{"formula": "Zr₃NbC₄", "sg": "No. 166", "xc": "linear response in r2SCAN", "electron-phonon coupling λ": 0.61}
{"formula": "BaPtAgSb₂", "sg": "No. 129", "xc": "r2SCAN+rVV10", "resistivity times mean free path along worst axis [×10⁻¹⁶ Ω m²]": 44.9}
{"formula": "NiPd₃", "sg": "No. 129", "xc": "EAM (force field)", "shear modulus (Hill average) [GPa]": 48.90, "Young's modulus (Hill average) [GPa]": 134.1, "elastic constant C11 [GPa]": 253.9, "elastic constant C12 [GPa]": 116.5, "elastic constant C13 [GPa]": 156.8, "elastic constant C33 [GPa]": 197.5}
{"formula": "NaSr₂PuTe₄", "sg": "No. 10", "xc": "r2SCAN+rVV10", "energy above hull [meV/atom]": 34, "cohesive energy [eV/atom]": 4.01, "density [g/cm³]": 5.73, "formation energy with spin-orbit coupling [eV/atom]": -1.652}
{"formula": "Ba2Cu2TeSeF2", "sg": "P4mm", "xc": "DFT (r2SCAN)", "mean Bader charge (Ba) [e]": 1.57, "mean Bader charge (Cu) [e]": 0.28, "mean Bader charge (Te) [e]": -0.91, "mean Bader charge (Se) [e]": -1.06, "mean Bader charge (F) [e]": -0.86}
{"formula": "Ca2CoNbO6", "sg": "P21/m", "xc": "r2SCAN+U", "electron effective mass [electron masses]": 20.00}
{"formula": "MgHg₂S₂Se", "sg": "No. 5", "xc": "AK13", "hole mass (harmonic mean over directions) [m_e]": 0.986}
{"formula": "Zr₅Pd", "sg": "No. 65", "xc": "DFT (r2SCAN)", "resistivity times mean free path along worst axis [×10⁻¹⁶ Ω m²]": 20.3}
{"formula": "Sr6Ir3Zn2Cd", "sg": "Cm", "xc": "HISS", "computed band gap [eV]": 0.0}
{"formula": "CsAgOsBr₆", "sg": "No. 149", "xc": "r2SCAN+rVV10 shifted to the HSE06 gap", "refractive index at 589 nm (across c)": 1.52, "refractive index at 589 nm (along c)": 1.96}
{"formula": "CaNb₂S₄", "sg": "No. 57", "xc": "hybrid DFT (HSE06)", "computed least direct gap [eV]": 1.50, "computed band gap with spin-orbit coupling [eV]": 1.11}
{"formula": "NiAu₃Zn", "sg": "No. 63", "xc": "DFT (r2SCAN)", "volume [Å³ per atom]": 15}